Calculated properties

| Crystal | Space group | Method | Result |
|---|---|---|---|
| Rb3GdBr6 | C2 | r2SCAN+rVV10 | Br 4p-band center vs. VBM (occupied states) -0.72 eV |
| CsPbFe2Br8 | Cm | r2SCAN+U+rVV10 | Fe 3d-band center vs. VBM (occupied states) -4.80 eV; bromine 4p occupation number per atom 5.5; Br 4p-band center vs. VBM (occupied states) -2.04 eV |
| K2LiPbBr5 | Cmc21 | r2SCAN+rVV10 | Br 4p-band center vs. VBM (occupied states) -1.42 eV |
| CaAgBiSe3 | P21/m | r2SCAN+rVV10 | Se 4p-band center vs. VBM (occupied states) -2.42 eV |
| BaAg2ZrS4 | I222 | r2SCAN+rVV10 | S 3p-band center vs. VBM (occupied states) -3.49 eV |
| ordered PbSe0.25S0.75 | R-3m | r2SCAN+rVV10 | S 3p-band center vs. VBM (occupied states) -2.76 eV |
| CsCoPuCl6 | C2 | r2SCAN+U | Pu 5f-band center vs. VBM (occupied states) -0.57 eV; chlorine 3p occupation number per atom 5.5; Cl 3p-band center vs. VBM (occupied states) -2.79 eV |
| CsRb2AlS3 | C2/m | r2SCAN+rVV10 | S 3p-band center vs. VBM (occupied states) -1.18 eV |
| CuGaTeSe | Cc | r2SCAN+rVV10 | Te 5s-band center vs. VBM (occupied states) -11.84 eV; tellurium 5p occupation number per atom 4.4; Te 5p-band center vs. VBM (occupied states) -3.35 eV; selenium 4p occupation number per atom 4.6; Se 4p-band center vs. VBM (occupied states) -4.03 eV |
| RbNaLaBr5 | C2/c | r2SCAN+rVV10 | Br 4p-band center vs. VBM (occupied states) -0.94 eV |
| AcSI | R-3m | r2SCAN+rVV10 | I 5p-band center vs. VBM (occupied states) -1.35 eV |